| formula | symmetry | case | functional | surface electron affinity χ calculated with HSE06 [eV] | surface HSE06 ionisation potential (IP) [eV] |
|---|---|---|---|---|---|
| WGd2O6 | #19 | (120) facet | HSE06, as a correction to r²SCAN | 2.83 | 7.79 |